First-principles data

Crystal  Space group  Method  First-stage gravimetric tellurium release capacity [%]
CaMg<sub>4</sub>Te<sub>5</sub>  C2/m  r2SCAN+rVV10  65.8